Calculated properties

Task: estimate the DFT-r2SCAN result for U5C2S2 [R-3m] (remark: the magnetic order is undecided).
Answer: total magnetization per formula unit 0.00 μ_B

Q: What does DFT-r2SCAN give for NbCoPb [F-43m]?
A: The total magnetization per formula unit is 0.00 μ_B.

Task: estimate the DFT-HSE06 result for CuFeO2 [P42/mmc].
Answer: total magnetization per formula unit 0.00 μ_B

Q: What does r2SCAN+rVV10 give for Sb<sub>2</sub>O<sub>3</sub>(SO<sub>4</sub>)<sub>2</sub> [R32]?
A: The total magnetization per formula unit is 0.00 μ_B.

Q: What does DFT-r2SCAN give for Ni<sub>2</sub>Mn<sub>3</sub>O<sub>8</sub> [Pmn2<sub>1</sub>]?
A: The total magnetization per formula unit is 5.00 μ_B.

Q: What does DFT-PBEsol give for TiMoCo6 [Pmm2] (remark: other calculations of this phase find no net moment)?
A: The total magnetization per formula unit is 1.71 μ_B.

Task: estimate the DFT-r2SCAN result for Cu<sub>3</sub>Al<sub>2</sub> [I4/mmm].
Answer: total magnetization per formula unit 0.00 μ_B

Q: What does DFT-PBEsol give for Cu<sub>2</sub>FeGeSe<sub>4</sub> [Pmn2<sub>1</sub>] (remark: not the ground state)?
A: The total magnetization per formula unit is 3.77 μ_B.

Q: What does DFT-PBE give for Pd<sub>5</sub>In<sub>6</sub> [P4/mmm]?
A: The total magnetization per formula unit is 0.00 μ_B.

Task: estimate the DFT-r2SCAN result for ZnMn<sub>3</sub>O<sub>6</sub> [R3] (remark: the magnetic order is undecided).
Answer: total magnetization per formula unit 1.0 μ_B

Task: estimate the DFT-r2SCAN result for FeCoPtNi [Pmmm].
Answer: total magnetization per formula unit 5.94 μ_B

Task: estimate the DFT-r2SCAN result for MnHg [Pm-3m].
Answer: total magnetization per formula unit 0.00 μ_B